Compound  Space group  System  Method  Remark  Result
Sc6CO3N2  No. 12  -  r²SCAN  -  interband contribution to ε2 at 0.5 eV 1.3; interband contribution to ε2 at 0.75 eV 0.39; interband contribution to ε2 at 1 eV 0.24; interband contribution to ε2 at 1.25 eV 0.19; interband contribution to ε2 at 1.5 eV 0.46; interband contribution to ε2 at 2 eV 0.63
Sc4RuCo2Zn  No. 166  -  MACE-MPA-0 (machine-learned potential)  -  GH 51.65 GPa; polycrystalline Young's modulus (Hill) 133.7 GPa; stiffness matrix element C11 171.5 GPa; stiffness matrix element C12 80.40 GPa; stiffness matrix element C13 74.47 GPa; stiffness matrix element C33 173.0 GPa
Mn2Fe3Co5  No. 123  at 12 GPa  PBEsol+DMFT  -  maximum long-time d-shell magnetic moment in the paramagnetic phase 1.214 μ_B; maximum instantaneous local moment of a d shell 2.112 μ_B; quasiparticle mass renormalisation 2.068
RbSeO2F  P21/m  +0.8% biaxial strain in the (001) plane  HSE06  -  theoretical minimum direct band gap 5.234 eV; strain energy Es 0.173 meV atom⁻¹; half-trace of the in-plane stress tensor (compression negative) 0.304 GPa
Mg3FeO6  No. 148  -  r2SCAN+U  -  average volume per atom 10 Å³ per atom
Hf5Si3/GaN(10-10) interface  -  -  r2SCAN with HSE06 band edges  this method failed its lab check  n-SBH 0.87 eV; p-SBH 2.29 eV
AgNi2RuO6  R3  -  r2SCAN+U  -  ∂Eg/∂p 6.7 meV/GPa; theoretical slope of Eg versus the natural logarithm of volume -1.13 eV; theoretical hydrostatic deformation potential of the lowest direct gap (dE/d ln V) -1.47 eV; logarithmic volume derivative of the magnetic moment 0.45; incompressibility K 170 GPa
AgCu4CoSn2  No. 25  ε_biax = -2% in the (010) plane  GGA-PBEsol  doubtful  mean density of states in a window of roughly ±0.2 eV centred on EF 0.570 states/eV per atom; spin polarisation near the Fermi level -19.44 %; max. atomic spin moment ms 0.512 μ_B; strain energy Es 7.044 meV atom⁻¹